DFT-r2SCAN predicts that Y3RhIr2ZnIn2 (Amm2) has a unit cell volume (18 atoms) of 367.2 Å³.
DFT (LDA) predicts that Nb3Rh (No. 225) has a unit cell volume of 256.0 Å³, a number of formula units Z of 4 and a volume per atom of 16.00 Å³.